Simulation summary

At the r2SCAN level, Zr₄AsP₂ (Cmcm) shows an energy above hull of 100 meV/atom, a cohesive energy of 5.91 eV/atom, a states at Fermi level of 0.58 per eV per atom, an unenhanced Sommerfeld coefficient of 9.52 mJ/(mol K²) and a density of 6.01 g/cm³.
At the r2SCAN level, La2Pd6Ga (P-3m1) shows an energy above hull of 13 meV/atom, a cohesive energy of 4.78 eV/atom, a states at Fermi level of 0.26 per eV per atom, an unenhanced Sommerfeld coefficient of 5.58 mJ/(mol K²) and a density of 9.56 g/cm³.
According to r2SCAN+U, K3AgNi2Cl9 (P-3m1) has an energy above hull of 48 meV/atom, a states at Fermi level of 0.11 per eV per atom, an unenhanced Sommerfeld coefficient of 3.9 mJ/(mol K²) and a density of 3.10 g/cm³.
At the r2SCAN level, Fe₂₅Si₉ (P-3) shows an energy above hull of 53 meV/atom, a cohesive energy of 4.83 eV/atom, a states at Fermi level of 0.58 per eV per atom, an unenhanced Sommerfeld coefficient of 46.9 mJ/(mol K²) and a density of 6.99 g/cm³.
According to r2SCAN, BaPd₂Ga₃ (Cmcm) has an energy above hull of 0.0 meV/atom, a cohesive energy of 3.81 eV/atom, a states at Fermi level of 0.43 per eV per atom, an unenhanced Sommerfeld coefficient of 6.12 mJ/(mol K²) and a density of 7.71 g/cm³.
At the r2SCAN level, ordered Mg₇Sn₀.₅Si₀.₅ (P-6m2) shows an energy above hull of 95 meV/atom, a cohesive energy of 1.98 eV/atom, a states at Fermi level of 0.41 per eV per atom, an unenhanced Sommerfeld coefficient of 7.76 mJ/(mol K²), a density of 2.32 g/cm³ and a formation energy with spin-orbit coupling of 0.008 eV/atom.
According to r2SCAN, Ru₅Ir (Cm) has an energy above hull of 6 meV/atom, a cohesive energy of 6.47 eV/atom, a states at Fermi level of 0.76 per eV per atom, an unenhanced Sommerfeld coefficient of 10.68 mJ/(mol K²), a density of 14.19 g/cm³ and a formation energy with spin-orbit coupling of -0.034 eV/atom.
At the r2SCAN level, AgIn₄Sn₄ (I-42m) shows an energy above hull of 104 meV/atom, a cohesive energy of 2.75 eV/atom, a states at Fermi level of 0.50 per eV per atom, an unenhanced Sommerfeld coefficient of 10.53 mJ/(mol K²), a density of 7.04 g/cm³ and a formation energy with spin-orbit coupling of 0.080 eV/atom.
At the r2SCAN level, TiFeNiPt (Pmmm) shows an energy above hull of 30 meV/atom, a cohesive energy of 5.48 eV/atom, a states at Fermi level of 0.34 per eV per atom, an unenhanced Sommerfeld coefficient of 3.20 mJ/(mol K²), a density of 11.33 g/cm³ and a formation energy with spin-orbit coupling of -0.555 eV/atom.
According to r2SCAN, HoCoGa (Pnma) has an energy above hull of 19 meV/atom, a states at Fermi level of 0.61 per eV per atom, an unenhanced Sommerfeld coefficient of 4.29 mJ/(mol K²), a density of 9.18 g/cm³ and a net moment without 4f moments of 0.00 μB per formula unit.
At the r2SCAN level, Y₅In₂Ga (Pbam) shows an energy above hull of 41 meV/atom, a cohesive energy of 4.07 eV/atom, a states at Fermi level of 0.67 per eV per atom, an unenhanced Sommerfeld coefficient of 12.56 mJ/(mol K²) and a density of 5.59 g/cm³.
According to r2SCAN, Y₁₀Sn₃As₃ (P-62m) has an energy above hull of 86 meV/atom, a cohesive energy of 4.75 eV/atom, a states at Fermi level of 0.57 per eV per atom, an unenhanced Sommerfeld coefficient of 21.3 mJ/(mol K²), a density of 5.79 g/cm³ and a formation energy with spin-orbit coupling of -1.029 eV/atom.
At the r2SCAN level, Mg₂Pd₅Zn₅ (C2/m) shows an energy above hull of 73 meV/atom, a cohesive energy of 3.11 eV/atom, a states at Fermi level of 0.27 per eV per atom, an unenhanced Sommerfeld coefficient of 7.8 mJ/(mol K²) and a density of 8.50 g/cm³.
At the r2SCAN level, Ca2Pt2Sb (C2/c) shows an energy above hull of 22 meV/atom, a cohesive energy of 4.69 eV/atom, a states at Fermi level of 0.39 per eV per atom, an unenhanced Sommerfeld coefficient of 4.60 mJ/(mol K²), a density of 8.82 g/cm³ and a formation energy with spin-orbit coupling of -1.040 eV/atom.
According to r2SCAN, MgAgZn2 (P4mm) has an energy above hull of 71 meV/atom, a cohesive energy of 1.95 eV/atom, a states at Fermi level of 0.22 per eV per atom, an unenhanced Sommerfeld coefficient of 2.08 mJ/(mol K²) and a density of 6.75 g/cm³.
According to r2SCAN, LuPu₂O₄ (Fd-3m) has an energy above hull of 213 meV/atom, a cohesive energy of 6.39 eV/atom, a states at Fermi level of 0.31 per eV per atom, an unenhanced Sommerfeld coefficient of 5.11 mJ/(mol K²), a density of 10.51 g/cm³ and a formation energy with spin-orbit coupling of -3.194 eV/atom.
According to r2SCAN, CaGe (Cmcm) has an energy above hull of 0.0 meV/atom, a cohesive energy of 3.74 eV/atom, a states at Fermi level of 0.34 per eV per atom, an unenhanced Sommerfeld coefficient of 1.60 mJ/(mol K²) and a density of 3.80 g/cm³.
According to r2SCAN, Cu2RhTe4 (Imma) has an energy above hull of 60 meV/atom, a cohesive energy of 3.38 eV/atom, a states at Fermi level of 0.58 per eV per atom, an unenhanced Sommerfeld coefficient of 9.66 mJ/(mol K²), a density of 7.33 g/cm³ and a formation energy with spin-orbit coupling of -0.193 eV/atom.
According to r2SCAN, clathrate-I Ba₄Au₃Ge₂₀ has an energy above hull of 0.0 meV/atom, a cohesive energy of 3.92 eV/atom, a states at Fermi level of 0.28 per eV per atom, an unenhanced Sommerfeld coefficient of 17.8 mJ/(mol K²), a density of 6.76 g/cm³ and a formation energy with spin-orbit coupling of -0.372 eV/atom.
At the r2SCAN level, Fe₅Ni₃ (Cmmm) shows an energy above hull of 37 meV/atom, a cohesive energy of 4.71 eV/atom, a states at Fermi level of 0.65 per eV per atom, an unenhanced Sommerfeld coefficient of 12.32 mJ/(mol K²) and a density of 8.26 g/cm³.
At the r2SCAN level, ZrMnB₄ (Pbam) shows an energy above hull of 0.0 meV/atom, a cohesive energy of 6.32 eV/atom, a states at Fermi level of 0.25 per eV per atom, an unenhanced Sommerfeld coefficient of 3.54 mJ/(mol K²) and a density of 5.86 g/cm³.
At the r2SCAN level, Sc3ZrRu2 (P4/mmm) shows an energy above hull of 96 meV/atom, a cohesive energy of 5.47 eV/atom, a states at Fermi level of 0.80 per eV per atom, an unenhanced Sommerfeld coefficient of 11.40 mJ/(mol K²) and a density of 6.27 g/cm³.
According to r2SCAN, Ti₅Os₄Be (P4/mmm) has an energy above hull of 13 meV/atom, a cohesive energy of 6.66 eV/atom, a states at Fermi level of 0.15 per eV per atom, an unenhanced Sommerfeld coefficient of 3.5 mJ/(mol K²), a density of 11.76 g/cm³ and a formation energy with spin-orbit coupling of -0.682 eV/atom.
At the r2SCAN level, Co5Sn7 (I4mm) shows an energy above hull of 80 meV/atom, a cohesive energy of 3.79 eV/atom, a states at Fermi level of 0.41 per eV per atom, an unenhanced Sommerfeld coefficient of 11.5 mJ/(mol K²), a density of 8.80 g/cm³ and a formation energy with spin-orbit coupling of 0.082 eV/atom.
According to r2SCAN, Y6Mg23Si (Fm-3m) has an energy above hull of 0.0 meV/atom, a cohesive energy of 2.44 eV/atom, a states at Fermi level of 0.53 per eV per atom, an unenhanced Sommerfeld coefficient of 37.2 mJ/(mol K²) and a density of 2.55 g/cm³.
According to r2SCAN, CaTi₂Ir₃ (P4/mmm) has an energy above hull of 0.0 meV/atom, a cohesive energy of 6.28 eV/atom, a states at Fermi level of 0.49 per eV per atom, an unenhanced Sommerfeld coefficient of 6.96 mJ/(mol K²), a density of 11.92 g/cm³ and a formation energy with spin-orbit coupling of -0.803 eV/atom.
At the r2SCAN level, CaHf₂F₁₁ (Ibam) shows an energy above hull of 93 meV/atom, a cohesive energy of 5.49 eV/atom, a states at Fermi level of 0.73 per eV per atom, an unenhanced Sommerfeld coefficient of 24.1 mJ/(mol K²), a density of 4.82 g/cm³ and a formation energy with spin-orbit coupling of -3.743 eV/atom.
According to r2SCAN+rVV10, Rb₃U₃NpS₈ (R-3m) has an energy above hull of 8 meV/atom, a cohesive energy of 5.16 eV/atom, a states at Fermi level of 0.24 per eV per atom, an unenhanced Sommerfeld coefficient of 8.4 mJ/(mol K²), a density of 5.42 g/cm³ and a formation energy with spin-orbit coupling of -1.780 eV/atom.
According to r2SCAN+rVV10, Rb₄AuO (Cmcm) has an energy above hull of 18 meV/atom, a cohesive energy of 2.30 eV/atom, a states at Fermi level of 0.20 per eV per atom, an unenhanced Sommerfeld coefficient of 2.82 mJ/(mol K²), a density of 3.77 g/cm³ and a formation energy with spin-orbit coupling of -0.618 eV/atom.
At the r2SCAN level, MgNi₅Sb (P4/mmm) shows an energy above hull of 163 meV/atom, a cohesive energy of 3.96 eV/atom, a states at Fermi level of 0.62 per eV per atom, an unenhanced Sommerfeld coefficient of 10.29 mJ/(mol K²), a density of 7.82 g/cm³ and a formation energy with spin-orbit coupling of -0.024 eV/atom.
According to r2SCAN, VW₃Mo₈ (Immm) has an energy above hull of 2 meV/atom, a cohesive energy of 6.18 eV/atom, a states at Fermi level of 0.49 per eV per atom, an unenhanced Sommerfeld coefficient of 13.8 mJ/(mol K²), a density of 12.22 g/cm³ and a formation energy with spin-orbit coupling of -0.036 eV/atom.
At the r2SCAN level, Ba₂PdCuZn₆ (Fm-3m) shows an energy above hull of 102 meV/atom, a cohesive energy of 2.31 eV/atom, a states at Fermi level of 0.56 per eV per atom, an unenhanced Sommerfeld coefficient of 13.1 mJ/(mol K²) and a density of 6.17 g/cm³.